wurtzite zinc sulfide (P63mc) by DFT-PBEsol => unit cell volume 76.83 Å³, number of atoms in the cell 4, volume per atom 19.21 Å³
KAgC2 (P4/mmm) by DFT (r2SCAN) => unit cell volume (Z = 1) 95.68 Å³, volume per atom 23.92 Å³
AsNbO4 (Pnna) by MACE-MPA-0+D3(BJ) (machine-learned potential) => unit cell volume (Z = 4) 331.2 Å³
LiSeAsO (Cm) by DFT-PBEsol => unit cell volume (8 atoms) 146.6 Å³
TaVSi (I4/mmm) by PET-OMAD-S (machine-learned potential) => unit cell volume 183.4 Å³, number of atoms in the cell 12
CrMnTbO6 (Cmcm) by r²SCAN+U => unit cell volume 402.5 Å³, number of atoms in the cell 36, volume per atom 11.18 Å³
titanium dioxide(B) by DFT (r2SCAN) => unit cell volume (24 atoms) 285.4 Å³, volume per atom 11.89 Å³
cubic barium stannate (Pm-3m) by DFT-PBEsol => unit cell volume (5 atoms) 70.05 Å³, volume per atom 14.01 Å³
Sn2CaTe3 (Immm) by DFT-PBEsol => unit cell volume (Z = 2) 377.3 Å³
CuAgTi4 (P4/mmm) by CHGNet 0.3.0 (machine-learned potential) (remark: doubtful: it relaxed to a cell whose proportions differ from the given one's by over 8%) => unit cell volume (Z = 1) 98.38 Å³
PdPtH6 (R-3) by DFT (r2SCAN) => unit cell volume (hexagonal axes) 205.0 Å³, number of atoms in the cell 24
Bi2Ag2Ba (I4/mmm) by DFT (r2SCAN) => unit cell volume (Z = 6) 890.7 Å³, volume per atom 29.69 Å³
Li3Cu2Au4 (C2/m) by vdW-DF3-opt1 => unit cell volume (Z = 2) 261.5 Å³
Zr2SnBaO6 (Pmm2) by DFT-PBE => unit cell volume (10 atoms) 150.6 Å³
Ba2CN2Cl2 (C2/m) by WC => unit cell volume 339.4 Å³, number of atoms in the cell 14, volume per atom 24.24 Å³
Li3Tl2KI3Br3 (Cm) by DFT (r2SCAN) => unit cell volume (24 atoms) 756.5 Å³, volume per atom 31.52 Å³